InCo3BiS2 (space group R-3m) by DFT (PBE) (remark: another spin order may be lower) => net moment 0.87 μB/formula unit
Ca5 Pd3 Sb2 (space group R$\bar{3}$m) by DFT (PBEsol) => magnetic moment 0.00 μB/formula unit
Cr1 S6 V3 (space group P6$_3$22) by DFT (r2SCAN) => total magnetic moment 2.98 μB/formula unit
Ba1 Ca4 Ge2 N6 (space group C2/m) by DFT (r2SCAN) => total magnetization 0.00 μB per formula unit
Cd1 Mn1 O1 S1 (space group P4/nmm) by PBEsol+SOC (remark: not the ground state) => total magnetic moment 4.50 μB per formula unit
Ca1 P2 Sr2 (space group Cmc2$_1$) by LAK => magnetic moment per formula unit 0.00 μB
Ba2 C1 O4 (space group Pnma) by DFT (r2SCAN) => total magnetic moment 0.00 μB/formula unit
Cu8 Os1 Se12 Si3 (space group P1) by r2SCANh => magnetic moment per formula unit 0.00 μB
Au2 Fe1 Zr5 (space group Pbam) by DFT (r2SCAN) => total spin moment 0.00 μB per formula unit
Lu3Se2SI3 (space group Pmmn) by DFT (PBE) => net magnetic moment 0.00 μB per formula unit
Al2 Ba1 C2 (space group I4/mcm) by DFT (r2SCAN) => total magnetic moment 0.00 μB per formula unit
CsRh4Ga2Ge2 (space group I4/mmm) by r2SCAN+rVV10 => total magnetic moment per formula unit 0.00 μB
Na1 P1 Sn1 (space group P6$_3$mc) by optB86b-vdW => total magnetization 0.00 μB per formula unit
Bi2 Si1 Ti4 (space group I4/mcm) by DFT (r2SCAN) => total spin moment 0.00 μB per formula unit
NdPtSb (space group P63mc) by DFT (r2SCAN) (remark: 4f moments left out) => total magnetic moment 0.00 μB/formula unit
rutile MnF2 (space group P42/mnm) by DFT (r2SCAN) => net moment 0.00 μB/formula unit
Au1 La1 Pt1 (space group Pmma) by r2SCAN+rVV10 => magnetic moment per formula unit 0.00 μB
Cd1 Li2 Mn3 O8 (space group R$\bar{3}$m) by DFT (PBE) (remark: another spin order may be lower) => total magnetic moment 9.00 μB/formula unit
Cs2 F5 Fe1 (space group P4/mmm) by r2SCAN+rVV10 => magnetic moment 0.00 μB/formula unit
Cs1 Hf1 Li1 S5 Zr1 (space group Cm) by r2SCAN+rVV10 => total spin moment per formula unit 0.00 μB
Hf2 N1 Sc1 (space group P3m1) by DFT (r2SCAN) => magnetic moment 0.00 μB per formula unit
Al1 Co1 Fe1 O4 (space group P4$_1$) by r2SCAN+U => total spin moment 2.00 μB/formula unit
Ag1 O1 (space group P4$_2$/mmc) by DFT (PBEsol) => magnetic moment 0.00 μB per formula unit
Au5Ir3Te6 (space group Cmcm) by DFT (r2SCAN) => total spin moment per formula unit 0.00 μB